crystal; space group; functional; remark; result
hexagonal Au2Al6Si; P-62m, #189; DFT-PBEsol; -; unit cell volume (Z = 1) 149.8 Å³
stannite copper cadmium germanium selenide; -; SOGGA; -; unit cell volume (Z = 2) 358.5 Å³
diamond cubic Si; Fd-3m; DFT-PBEsol; -; unit cell volume (8 atoms) 160.6 Å³
rhombohedral CeAg8Te6; R-3, #148; r2SCAN+rVV10; -; "unit cell volume (hexagonal axes) 1157 Å³; number of atoms in the cell 45"
tetragonal SrHg3Ga; I4mm, #107; MACE-MPA-0 (machine-learned potential); -; "unit cell volume (Z = 2) 270.3 Å³; volume per atom 27.03 Å³"
orthorhombic MoCrO4; Cmmm, #65; PET-OMat-S (machine-learned potential); "not the ground state; doubtful: it relaxed to a cell whose proportions differ from the given one's by over 8%"; "unit cell volume 132.6 Å³; number of atoms in the cell 12"
orthorhombic ordered SrRu2SiAs0.5P0.5; Amm2, #38; MACE-MPA-0 (machine-learned potential); -; unit cell volume (20 atoms) 375.1 Å³
cubic BaRaZrSnO6; F-43m, #216; PET-MAD-S 1.6 (machine-learned potential); -; "unit cell volume (40 atoms) 591.3 Å³; volume per atom 14.78 Å³"
rhombohedral Na2SnGeBr6; R3, #146; HISS; doubtful: the cell's symmetry or starting geometry may have kept it from a lower structure; "unit cell volume (hexagonal axes) 936.0 Å³; number of formula units Z 3"
hexagonal Hg7Sn; P-6m2, #187; r2SCAN+rVV10; -; "unit cell volume 196.9 Å³; number of formula units Z 1"
D1a MoNi4; -; DFT-PBEsol; -; "unit cell volume 112.2 Å³; number of formula units Z 2"
CuAu-ordered InGaP2; P-4m2, #115; r2SCAN+rVV10; -; "unit cell volume 90.68 Å³; number of formula units Z 1"
monoclinic Zn(HCO2)(OH); Cc, #9; DFT (r2SCAN); -; unit cell volume (28 atoms) 281.7 Å³
tetragonal La2PdSe4; I4/mmm, #139; r2SCAN+rVV10; -; "unit cell volume 373.2 Å³; number of atoms in the cell 14"
orthorhombic IrSn; Cmcm, #63; DFT-PBEsol; -; unit cell volume (Z = 4) 153.7 Å³
rhombohedral ordered Ga0.75Al0.25N; R-3m, #166; r2SCAN+rVV10; -; "unit cell volume (hexagonal axes) 217.0 Å³; number of atoms in the cell 24"
PbBiVO5; P-1; DFT (r2SCAN); -; "unit cell volume 258.6 Å³; number of formula units Z 2"
monoclinic CuSnO2; C2/m, #12; rVV10; -; "unit cell volume 281.5 Å³; number of formula units Z 4; volume per atom 17.60 Å³"
hexagonal silicon phosphide; P63mc, #186; rev-vdW-DF2; -; "unit cell volume 72.88 Å³; number of atoms in the cell 4; volume per atom 18.22 Å³"
orthorhombic BaZn2Si2O7; Cmcm, #63; DFT-PBEsol; -; "unit cell volume 672.7 Å³; number of formula units Z 4; volume per atom 14.02 Å³"
tetragonal W6TcSi2; I4/mmm, #139; DFT (r2SCAN); -; "unit cell volume 268.4 Å³; number of formula units Z 2"
orthorhombic MnCoPtAu; Pmmm, #47; DFT (r2SCAN); not the ground state; unit cell volume (8 atoms) 118.5 Å³
tetragonal SrMgSe2; P4/mmm, #123; DFT (r2SCAN); -; "unit cell volume 105.4 Å³; number of atoms in the cell 4; volume per atom 26.36 Å³"
cubic Be4IrGa; F-43m, #216; DFT (r2SCAN); -; "unit cell volume 229.0 Å³; number of formula units Z 4"
tetragonal Sc4AsTe4; I4/m, #87; hybrid DFT (HSE06); -; unit cell volume (Z = 2) 478.5 Å³
trigonal Mn2PtO6; P321, #150; r2SCAN+U; -; unit cell volume (27 atoms) 260.6 Å³
Ag3PtBr6F2; C2/m; r2SCAN+rVV10; -; "unit cell volume 556.1 Å³; number of formula units Z 2"
2H-SnS2; P-3m1; PBE+D3(BJ); -; unit cell volume (3 atoms) 67.52 Å³
cubic Ba2PbSnO6; Fm-3m, #225; MACE-MPA-0 (machine-learned potential); -; "unit cell volume 620.8 Å³; number of formula units Z 4"
monoclinic Na3AgHf2O6; C2/m, #12; DFT (r2SCAN); -; unit cell volume (Z = 2) 301.9 Å³
hexagonal InBr2I; P63/mmc, #194; HISS; -; "unit cell volume (8 atoms) 394.1 Å³; volume per atom 49.26 Å³"
trigonal ordered PbHgS0.5Te1.5; P3m1, #156; TM; -; unit cell volume (8 atoms) 291.6 Å³